At the r²SCAN level, double perovskite Ba2YBiO6 shows a total magnetic moment of 0.00 μB per formula unit.
At the OFR2 level, intermetallic Fe2MnGa (space group Fm-3m) (remark: in its own antiferromagnetic order) shows a total magnetic moment of 0.00 μB per formula unit.
According to r²SCAN, intermetallic Sc5Co4In (space group P4/mmm) has a total magnetic moment of 1.56 μB per formula unit.
According to r²SCAN, Be2Al2O5 (space group C2/c) has a total magnetic moment of 0.00 μB per formula unit.
According to r²SCAN, copper nickel sulfide (CuNi3S8) (space group R-3) has a total magnetic moment of 1.6 μB per formula unit.
According to r²SCAN, intermetallic SrZn2 (space group I41/amd) has a total magnetic moment of 0.00 μB per formula unit.
At the GGA-PBE level, SmRu2SiC (space group Cmcm) (remark: 4f moments left out) shows a total magnetic moment of 0.00 μB per formula unit.
At the GGA-PBE level, intermetallic ScMg (space group P-6m2) shows a total magnetic moment of 0.00 μB per formula unit.
At the r²SCAN level, Ta3CdP2S2 (space group P-62m) shows a total magnetic moment of 0.00 μB per formula unit.
According to optB88-vdW, vanadium cadmium iodide (VCdI4) (space group C2/m) (remark: other calculations of this phase find no net moment) has a total magnetic moment of 3.0 μB per formula unit.
According to GGA-PBE, intermetallic Ir2BeGa (space group Fm-3m) has a total magnetic moment of 0.00 μB per formula unit.
According to r2SCAN+rVV10, cesium zirconium oxide (Cs2Zr3O7) (space group P-1) has a total magnetic moment of 0.00 μB per formula unit.